compound; symmetry; system; method; remark; result
CoGaRuTi; No. 216; under 8 GPa pressure; HSE06; doubtful; calculated lowest direct bandgap 0.454 eV
Cr2TiV5; No. 139; -; PBEsol; -; lowest optical phonon frequency at Γ (imaginary shown as negative) 166.5 1/cm
B5Na3O10Sr; No. 2; -; r2SCAN; -; E(VB) − E(VB−1) 0.01 eV
C18H16N2O2S2; P-1; -; r2SCAN+rVV10; -; "mean atoms-in-molecules (AIM) charge on C 0.20 e; mean atoms-in-molecules (AIM) charge on H 0.06 e; mean atoms-in-molecules (AIM) charge on O -1.12 e; mean atoms-in-molecules (AIM) charge on N -1.22 e; mean atoms-in-molecules (AIM) charge on S 0.08 e"
La2Ni3Ga6; P-62m; -; r2SCAN; -; "number of electrons in occupied 5d states per La atom 2.2; centre of gravity of the occupied La 5d states with respect to the Fermi energy -2.46 eV; number of electrons in occupied 4f states per La atom 0.2; centre of gravity of the occupied La 4f states with respect to the Fermi energy -1.50 eV; number of electrons in occupied 3d states per Ni atom 8.9; centre of gravity of the occupied Ni 3d states with respect to the Fermi energy -1.71 eV"
P63/mmc NbSe2(0001) on Pm-3m TaIr3(111); -; -; r2SCAN+rVV10; -; "ideal work of separation (W_sep) 1.97 J/m²; closest atomic contact across the interface 2.51 Å; ΔΦ (film relative to the substrate) 0.46 eV"
bismuth metasilicate; No. 15; -; r2SCAN; -; "energy above the convex hull 49 meV per atom; E_coh 4.88 eV/atom; ρ 7.43 g/cm³; formation energy with SOC -1.818 eV/atom"
HfTaTi2; No. 123; -; r2SCAN; The state that began with all its spins parallel has lost its moments, and lies 83 meV per spin above this order in r2SCAN, which is far less than parallel spins do in the model. So its spins don't follow the model, and none of these values can be relied on; "Néel transition temperature 943 K; mean-field critical temperature 1320 K; Curie-Weiss temperature θ_CW -321 K; spin-wave bandwidth 405 meV; maximum magnon velocity 95 km s⁻¹"
C8H10N2O6; No. 1; uniaxial strain ∥ [100]: -1.2%; HSE06+D3(BJ); -; calculated lowest direct bandgap 4.559 eV
kawazulite (Bi2SeTe2); -; tellurium-site vacancy (VTe), at the allowed chemical potentials that minimize its formation energy; r2SCAN+rVV10 with HSE06 band edges; further charges may be stable; E_form (E_F at midgap) 0.94 eV
CoP2Zr3; No. 62; -; r2SCAN; -; "mean atoms-in-molecules (AIM) charge on Zr 1.39 e; mean atoms-in-molecules (AIM) charge on Co -0.80 e; mean atoms-in-molecules (AIM) charge on P -1.68 e"
As3P; No. 63; -; r2SCAN; -; "arsenic 4s density of states at the Fermi energy per eV per arsenic atom 0.013; arsenic 4p density of states at the Fermi energy per eV per arsenic atom 0.055; phosphorus 3p density of states at the Fermi energy per eV per phosphorus atom 0.051"